Calculated properties

Crystal  Symmetry  System  Method  Result  experiment
clinopyroxene magnesium metagermanate (MgGeO3)  -  -  a learned potential, harmonic, on a structure that the potential relaxed and DFT didn't  ω_upper/ω_lower of the lowest phonon gap (MLIP, 1 if none) 1.02; vibrational zero-point energy calculated with a machine learning force field 80.2 meV atom⁻¹; MLIP vibrational entropy S_vib at 298 K 75.5 J/(mol K)  MgGeO3 (phase not stated): standard entropy = 70.5 J/(mol K) (298 K)
rhombohedral Li2Sn2Te3  R-3m, no. 166  element: Sn  a learned potential, harmonic, on a structure that the potential relaxed and DFT didn't  ω_upper/ω_lower of the lowest phonon gap (MLIP, 1 if none) 1.86; vibrational zero-point energy calculated with a machine learning force field 25.4 meV atom⁻¹; MLIP vibrational entropy S_vib at 298 K 296.8 J/(mol K); Sn phonon band center (MLIP) 71 1/cm; 1D u_rms (Sn, 298 K, ML potential) 0.144 angstrom  -
α-LiAlO2  R-3m  -  a learned potential, harmonic, on a structure that the potential relaxed and DFT didn't  ω_upper/ω_lower of the lowest phonon gap (MLIP, 1 if none) 1; vibrational zero-point energy calculated with a machine learning force field 87.0 meV atom⁻¹; MLIP vibrational entropy S_vib at 298 K 44.8 J/(mol K)  LiAlO2 (phase not stated): standard entropy = 53.3 J/(mol K) (298 K)
orthorhombic Sr2Mg3O5  Cmcm, no. 63  -  PET-MAD, harmonic, on a structure that the potential relaxed and DFT didn't  ω_upper/ω_lower of the lowest phonon gap (MLIP, 1 if none) 1; vibrational zero-point energy calculated with a machine learning force field 62.5 meV atom⁻¹; MLIP vibrational entropy S_vib at 298 K 199 J/(mol K)  -
Ta4N  C2/m  -  PET-MAD, harmonic, on a structure that the potential relaxed and DFT didn't  ω_upper/ω_lower of the lowest phonon gap (MLIP, 1 if none) 1.78; vibrational zero-point energy calculated with a machine learning force field 40.4 meV atom⁻¹; MLIP vibrational entropy S_vib at 298 K 155.5 J/(mol K)  -
orthorhombic HfTa2ReOsB2  Amm2, no. 38  -  a learned potential, harmonic, on a structure that the potential relaxed and DFT didn't  ω_upper/ω_lower of the lowest phonon gap (MLIP, 1 if none) 2.19; vibrational zero-point energy calculated with a machine learning force field 52.0 meV atom⁻¹; MLIP vibrational entropy S_vib at 298 K 179.2 J/(mol K)  -
triclinic NbGe3  P-1, no. 2  -  PET-MAD, harmonic, on a structure that the potential relaxed and DFT didn't  ω_upper/ω_lower of the lowest phonon gap (MLIP, 1 if none) 1; vibrational zero-point energy calculated with a machine learning force field 32.4 meV atom⁻¹; MLIP vibrational entropy S_vib at 298 K 127.6 J/(mol K)  -
monoclinic Y2NiSnSe6  P21/c, no. 14  -  PET-OMat, harmonic, on a structure that the potential relaxed and DFT didn't  ω_upper/ω_lower of the lowest phonon gap (MLIP, 1 if none) 1.04; vibrational zero-point energy calculated with a machine learning force field 23.6 meV atom⁻¹; MLIP vibrational entropy S_vib at 298 K 395 J/(mol K)  -